Calculated properties

Rb2VOF5 (space group I4mm)
functional: r2SCAN
V–O nearest-neighbor distance: 1.61 Å
V–F nearest-neighbor distance: 1.84 Å
Rb–F nearest-neighbor distance: 2.99 Å

TiVW2 (space group F-43m)
functional: r2SCAN
Ti–V nearest-neighbor distance: 2.72 Å
V–W nearest-neighbor distance: 2.72 Å
nearest-neighbour W–W distance: 2.72 Å